formula; symmetry; case; functional; result
orthorhombic CuRhY2; Amm2; -; r²SCAN; "real part of the dielectric constant at a wavelength of 633 nm -2.0; imaginary permittivity ε″ at 633 nm 17"
monoclinic C7H4BrNS; P21; external pressure of 3 GPa; r2SCAN0; calculated lowest direct bandgap 3.958 eV
hexagonal CHfSnZr; P63mc; -; r²SCAN; "R(450 nm) 49 %; R(550 nm) 47 %; R(633 nm) 47 %; R(650 nm) 48 %"
Cu3Cr4(PO4)6; P-1; -; r2SCAN+U; calculated bandgap energy 1.0 eV